With r²SCAN+DMFT at 600 K with a fixed double counting, paramagnetic, we obtain for TaFeGe [Pnma] (double counting: fixed, bands: r2scan, kelvin: 600) a paramagnetic DMFT band gap of 0.0 eV, a DMFT mass renormalization of 1.32, a Sommerfeld constant per formula unit calculated within DMFT of 7.2 mJ/(mol K²), a largest long-lived local moment along one axis in paramagnetic DMFT of 0.28 Bohr magnetons and a largest equal-time local moment along one axis in DMFT of 1.72 Bohr magnetons.
With r²SCAN+DMFT at 600 K with a fixed double counting, paramagnetic, we obtain for Hf2NbCrC4 [R-3m] (double counting: fixed, bands: r2scan, kelvin: 600) a paramagnetic DMFT band gap of 0.0 eV, a largest long-lived local moment along one axis in paramagnetic DMFT of 1.60 Bohr magnetons and a largest equal-time local moment along one axis in DMFT of 2.39 Bohr magnetons.
With r²SCAN+DMFT at 600 K with a fixed double counting, paramagnetic, we obtain for ThRu2Ge2 [I4/mmm] a paramagnetic DMFT band gap of 0.0 eV, a DMFT mass renormalization of 1.06, a Sommerfeld constant per formula unit calculated within DMFT of 4.8 mJ/(mol K²), a largest equal-time local moment along one axis in DMFT of 1.45 Bohr magnetons and a largest long-lived local moment along one axis in paramagnetic DMFT of 0.03 Bohr magnetons.
With PBEsol+DMFT at 600 K, paramagnetic, we obtain for La3Mn2N6 [I4/mmm] (double counting: following, bands: pbesol, kelvin: 600) a paramagnetic DMFT band gap of 0.0 eV, a largest long-lived local moment along one axis in paramagnetic DMFT of 2.16 Bohr magnetons and a largest equal-time local moment along one axis in DMFT of 2.68 Bohr magnetons.
Calculations on LaTi6O12 [C2/m] (double counting: fixed, bands: pbesol, kelvin: 600) with PBEsol+DMFT at 600 K with a fixed double counting, paramagnetic yield a paramagnetic DMFT band gap of 0.0 eV, a DMFT mass renormalization of 1.60, a Sommerfeld constant per formula unit calculated within DMFT of 46.9 mJ/(mol K²), a largest long-lived local moment along one axis in paramagnetic DMFT of 0.45 Bohr magnetons and a largest equal-time local moment along one axis in DMFT of 1.30 Bohr magnetons.
Calculations on Mn3V2O8 [Cmce] (double counting: following, bands: pbesol, kelvin: 600) with PBEsol+DMFT at 600 K with no U on the anions, paramagnetic yield a paramagnetic DMFT band gap of 2.46 eV, a largest long-lived local moment along one axis in paramagnetic DMFT of 4.74 Bohr magnetons and a largest equal-time local moment along one axis in DMFT of 4.76 Bohr magnetons.
With r²SCAN+DMFT at 600 K with a fixed double counting, paramagnetic, we obtain for CaVN2 [R-3m] (double counting: fixed, bands: r2scan, kelvin: 600) a paramagnetic DMFT band gap of 0.0 eV, a DMFT mass renormalization of 1.45, a Sommerfeld constant per formula unit calculated within DMFT of 11.2 mJ/(mol K²), a largest long-lived local moment along one axis in paramagnetic DMFT of 0.41 Bohr magnetons and a largest equal-time local moment along one axis in DMFT of 1.67 Bohr magnetons.
With PBEsol+DMFT at 600 K with a fixed double counting, paramagnetic, we obtain for Nb8Fe7IrSb8 [R3m] a paramagnetic DMFT band gap of 0.0 eV, a DMFT mass renormalization of 1.22, a Sommerfeld constant per formula unit calculated within DMFT of 34.6 mJ/(mol K²), a largest equal-time local moment along one axis in DMFT of 1.74 Bohr magnetons and a long-time local moment from DMFT of 0.21 Bohr magnetons.
With r²SCAN+DMFT at 600 K with a fixed double counting, paramagnetic, we obtain for MnCoP [Pnma] (double counting: fixed, kelvin: 600) a paramagnetic DMFT band gap of 0.0 eV, a largest long-lived local moment along one axis in paramagnetic DMFT of 2.44 Bohr magnetons and a largest equal-time local moment along one axis in DMFT of 2.91 Bohr magnetons.
Calculations on Ti5Ga3O [P63/mcm] with PBEsol+DMFT at 600 K with a fixed double counting, paramagnetic yield a paramagnetic DMFT band gap of 0.0 eV, a DMFT mass renormalization of 1.26, a Sommerfeld constant per formula unit calculated within DMFT of 17.7 mJ/(mol K²), an instantaneous local moment (DFT+DMFT) of 1.65 Bohr magnetons and a long-time local moment from DMFT of 0.20 Bohr magnetons.
Calculations on La2Co4Cu5Ag [Pmmm] (double counting: fixed, bands: r2scan, kelvin: 600) with r²SCAN+DMFT at 600 K with a fixed double counting, paramagnetic yield a paramagnetic DMFT band gap of 0.0 eV.
With r²SCAN+DMFT at 600 K with a fixed double counting, paramagnetic, we obtain for Mn2TiSi [Fm-3m] (double counting: fixed, bands: r2scan, kelvin: 600) a paramagnetic DMFT band gap of 0.0 eV, a largest long-lived local moment along one axis in paramagnetic DMFT of 0.68 Bohr magnetons and a largest equal-time local moment along one axis in DMFT of 1.96 Bohr magnetons.
With PBEsol+DMFT at 600 K with a fixed double counting, paramagnetic, we obtain for CaLaNi4Pt6 [P6/mmm] (double counting: fixed, kelvin: 600) a paramagnetic DMFT band gap of 0.0 eV, a DMFT mass renormalization of 1.40, a Sommerfeld constant per formula unit calculated within DMFT of 34.0 mJ/(mol K²), a largest long-lived local moment along one axis in paramagnetic DMFT of 0.20 Bohr magnetons and a largest equal-time local moment along one axis in DMFT of 1.04 Bohr magnetons.
Calculations on VPd5 [P4/nmm] (double counting: fixed, bands: pbesol, kelvin: 600) with PBEsol+DMFT at 600 K with a fixed double counting, paramagnetic yield a paramagnetic DMFT band gap of 0.0 eV, a DMFT mass renormalization of 1.45, a Sommerfeld constant per formula unit calculated within DMFT of 17.3 mJ/(mol K²), a largest long-lived local moment along one axis in paramagnetic DMFT of 0.79 Bohr magnetons and a largest equal-time local moment along one axis in DMFT of 2.07 Bohr magnetons.
With PBEsol+DMFT at 600 K with a fixed double counting, paramagnetic, we obtain for CrTiTaS2 [I4mm] (double counting: fixed, bands: pbesol, kelvin: 600) a paramagnetic DMFT band gap of 0.0 eV, a DMFT mass renormalization of 1.14, a Sommerfeld constant per formula unit calculated within DMFT of 4.0 mJ/(mol K²), a long-time local moment from DMFT of 0.08 Bohr magnetons and a largest equal-time local moment along one axis in DMFT of 1.73 Bohr magnetons.
Calculations on Hf2NbAl [Cmcm] with r²SCAN+DMFT at 600 K with a fixed double counting, paramagnetic yield a paramagnetic DMFT band gap of 0.0 eV, a DMFT mass renormalization of 1.05, a Sommerfeld constant per formula unit calculated within DMFT of 6.3 mJ/(mol K²), a largest equal-time local moment along one axis in DMFT of 1.71 Bohr magnetons and a largest long-lived local moment along one axis in paramagnetic DMFT of 0.13 Bohr magnetons.